O$_{4}$VW (P2$_{1}$) | GGA-PBEsol | volume of the conventional unit cell: 124.1 Å³ | number of formula units Z: 2